First-principles data

DFT-r2SCAN run on GaAlS2Se [Cm], (010) surface, 7.5 Å film finished: E_vac − E_CBM = 3.79 eV
DFT-HSE06 run on Ba₃Y₂WO₉ [P3̄m1, trigonal], (101̄0) surface, a half layer of O termination above BaY, from the bulk band edges finished: E_vac − E_CBM = 2.73 eV
HSEsol run on nickel diselenide (NiSe₂), two-dimensional structure finished: E_vac − E_CBM = 4.58 eV
DFT-HSE06 run on In₂Ga₄Te₃S₃, two-dimensional structure (remark: doubtful) finished: E_vac − E_CBM = 3.84 eV
DFT-HSE06 run on Ag₂SnS₂Te [Cmc2₁, orthorhombic], (100) surface, 6.1 Å slab finished: E_vac − E_CBM = 3.88 eV
DFT-r2SCAN run on Sr2NF [Fd-3m], (100) surface, ending in Sr over NF, from the bulk band edges finished: E_vac − E_CBM = 0.88 eV
r²SCAN+U run on AlTiV2O6 [R3], (10-14) surface, ending in O over 2 O, from the bulk band edges finished: E_vac − E_CBM = 4.15 eV
MS-PBEl run on KIrS₂ [P3̄m1, trigonal], (112̄0) surface, 14.7 Å slab finished: E_vac − E_CBM = 2.50 eV
r²SCAN+rVV10 run on spinel Y2CdS4 [Fd-3m], (100) surface, ending in half a plane of Cd over Y2S4, from the bulk band edges finished: E_vac − E_CBM = 4.30 eV
DFT-r2SCAN run on PbZrO3 [Cm], (010) surface, ending in Pb2O2 over O, from the bulk band edges finished: E_vac − E_CBM = 2.31 eV
DFT-r2SCAN run on BaInGaF₆ [P3m1, trigonal], (112̄2) surface, F termination above a half layer of F and GaF, from the bulk band edges finished: E_vac − E_CBM = 1.27 eV
DFT-r2SCAN run on K2NiF4-type calcium orthosilicate [I4/mmm, tetragonal], (100) surface, 5.3 Å slab finished: E_vac − E_CBM = 1.46 eV
DFT-HSE06 run on Sr2GaAsSe5 [Cmc21], (010) surface, ending in AsSe over Se, from the bulk band edges finished: E_vac − E_CBM = 4.28 eV
DFT (LDA) run on RbY2TlS4 [P-6m2], (11-20) surface, 10.0 Å film finished: E_vac − E_CBM = 2.43 eV
DFT-HSE06 run on Sr2SnO4 [P42/ncm], (100) surface, ending in half a plane of O over O, from the bulk band edges finished: E_vac − E_CBM = 2.48 eV
DFT-r2SCAN run on orthorhombic Ru₂Ge₃, (100) surface, Ge termination above Ge and Ru, from the bulk band edges finished: E_vac − E_CBM = 4.19 eV